formula, space group, functional, remark, formation enthalpy [eV atom⁻¹], experiment
BaLa₃Ru, No. 38, r²SCAN, -, -0.2, -
La₅Sn₂Si, No. 55, r²SCAN, -, -0.8, -
HfTiMnRu, No. 99, PET-OMat-S (machine-learned potential), -, -0.5, -
hexagonal vanadium disilicide, -, r2SCAN+rVV10, -, -0.5, "formation enthalpy -122.2 kJ/mol, or -0.4222 eV/atom (hexagonal, 298 K)"
Ru₂ZnAl₃, No. 65, GGA-PBEsol, -, -0.5, -
Sr₂NiO₄, No. 227, r²SCAN, -, -1.8, -
InPTe, No. 12, MACE-MPA-0+D3(BJ) (machine-learned potential), -, 0.0, -
SrMgNi2Si2, P-3m1, GGA-PBEsol, -, -0.5, -
LiNi₄Sb, No. 216, HSE, doubtful: it includes the strain energy of another functional's geometry, 0.0, -
Mg₃Al₂Se₆, No. 166, HSE, -, -1.2, -
PbAsO₂F, No. 63, r²SCAN, -, -1.6, -
BeHg₃Te₄, No. 121, r2SCAN+SOC, -, -0.3, -
Ba4Nb4O11, P4/mmm, r²SCAN, -, -2.9, -
Y₅W₂C₇, No. 65, r²SCAN, -, -0.5, -
Tl₂In₃Br₈, No. 12, r2SCAN+rVV10, -, -0.9, -
Be₂SnGeP₄, No. 82, vdW-DF2, doubtful: it includes the strain energy of another functional's geometry, -0.3, -
C₂H₆IBi, No. 61, LDA, doubtful: it includes the strain energy of another functional's geometry, -0.2, -
Na₄Cu₂PSb, No. 38, PET-OMat-S (machine-learned potential), -, -0.3, -
CaPd₄As₃, No. 123, r²SCAN, -, -0.6, -
NbFeSn₂, No. 107, r²SCAN, -, 0.0, -
BaPt₂B₂, No. 139, RPA@r2SCAN, -, -0.4, -
CuFeRu₂O₆, No. 12, r2SCAN+U, -, -1.0, -
BaVCoP₂, No. 119, GGA-PBEsol, -, -0.9, -
LaAgSeTe, No. 166, r²SCAN, -, -1.4, -
Si₄Ge₂SnC, No. 8, r²SCAN, -, 0.4, -
ScZrBi, P4/nmm, vdW-DF3-opt2, -, -0.5, -
dicesium uranium hexabromide, No. 225, GGA-PBEsol, -, -1.7, -
CoPtCu, No. 107, GGA-PBEsol, -, 0.0, -
LiLa2FeO6, R-3, r2SCAN+U, -, -2.8, -
MgRuGa₂, No. 14, r²SCAN, -, -0.4, -
GaIn₄As₃P₂, No. 160, HSE, -, -0.3, -
MgSnP2, Pbam, r²SCAN, -, -0.4, -